Computed values

At the PBEsol level, chalcopyrite CdGeAs2 in I-42d shows a D_calc of 5.57 g/cm³ and a DOS at the Fermi level of 0.00 per eV per atom. Measurements on it find a density of 5.6 g/cm³ (chalcopyrite, pycnometric).
According to PBEsol, CaInSe2 in P4/nmm has a D_calc of 5.17 g/cm³ and a DOS at the Fermi level of 0.18 per eV per atom.
At the r²SCAN+D3(BJ) level, rhombohedral In2O3 shows a static k value of 12.
At the MACE-MPA-0 (machine-learned potential) level, SrPt2 in Fd-3m shows a volume per atom of 20 Å^3/atom.
According to r2SCAN, Y2PtTl in P4/mmm has a D_calc of 9.90 g/cm³, a decomposition energy (negative if stable) of 46 meV atom⁻¹, a cohesive energy (E_coh) of 4.88 eV atom⁻¹ and a DOS at the Fermi level of 0.51 per eV per atom.
At the r2SCAN level, tetragonal SrInGa2Pb in I-4m2, tetragonal shows a formation enthalpy of -0.3 eV atom⁻¹.
At the r2SCAN level, AgCuSe in P4/nmm shows a D_calc of 7.90 g/cm³, a decomposition energy (negative if stable) of 52 meV atom⁻¹, a cohesive energy (E_coh) of 3.20 eV atom⁻¹ and a DOS at the Fermi level of 0.07 per eV per atom. As measured, it has a density of 7.91 g/cm³ (tetragonal).
According to r2SCAN, tetragonal TiFe3N in P4/mmm, tetragonal has a D_calc of 6.77 g/cm³, a cohesive energy (E_coh) of 5.33 eV atom⁻¹ and a DOS at the Fermi level of 0.452 per eV per atom.
At the r²SCAN+rVV10 level, triclinic YSbF8 in P-1, triclinic shows a volume per atom of 13 Å^3/atom.
At the PBEsol level, L12 YTl3 shows an average linear CTE at room temperature from full quasi-harmonic PBEsol calculations of 23.7 ppm/K, a magnitude ratio of negative to positive mode contributions to the CTE at room temperature (PBEsol) of 0.0 % and a PBEsol thermal expansion mismatch with 21 × 10⁻⁶/K (average linear coefficient at room temperature) of 0.6 ppm/K.
According to r2SCAN, trigonal HfMo3N4 in P-3m1, trigonal (-3% (0001) biaxial strain) has a volume per atom of 10 Å^3/atom.
According to r²SCAN+rVV10, rhombohedral Cs2BiSe6 in R-3, rhombohedral has a D_calc of 5.38 g/cm³, a cohesive energy (E_coh) of 2.91 eV atom⁻¹ and a DOS at the Fermi level of 0.288 per eV per atom.
According to r2SCAN, monoclinic CaSeO3 in P21/c, monoclinic has a D_calc of 3.92 g/cm³, a decomposition energy (negative if stable) of -84 meV atom⁻¹ and a cohesive energy (E_coh) of 4.66 eV atom⁻¹.
At the PET-MAD-S 1.6 (machine-learned potential) level, rhombohedral MgGeN2 in R3m, rhombohedral (+2.4% (0001) biaxial strain, out-of-plane dimension fixed) shows an E_strain of 14.74 meV atom⁻¹ and a mean in-plane normal stress in the tension-positive convention of 7.769 GPa.
According to PET-OMAD-S (machine-learned potential), 3R-CuInO2 has a minimum optical phonon frequency ω_min at the Γ point (imaginary modes negative) of 117.8 cm^-1.
According to HSE06, tetragonal K2CdSiO4 in I-4, tetragonal has a calculated direct gap Eg^dir of 4.82 eV.